Simulation summary

| formula | space group | method | result |
|---|---|---|---|
| hexagonal LaCuSb | P6₃/mmc | r²SCAN | ρ 7.220 g cm⁻³; nearest-neighbor distance averaged over all atoms 2.849 Å; unit-cell parameter a 4.495 Å; length of lattice vector c 17.04 Å; ⟨d⟩ from the Cu site to its 7 NNs 2.862 Å |
| orthorhombic lanthanum yttriate | Ibca | r²SCAN | ρ 5.50 g cm⁻³; energy above the lowest-energy combination of other phases 31 meV/atom; E_coh 7.06 eV atom⁻¹ |
| cubic Ti₃AuN | Pm3̄m | revTPSS | ρ 8.51 g cm⁻³; D(E_F) 1.08 per eV per atom |
| monoclinic BiCu₁₆Hg₈Si₇Te₃₁I | Cm | HSEsol | ρ 6.66 g cm⁻³; energy above the lowest-energy combination of other phases 17 meV/atom |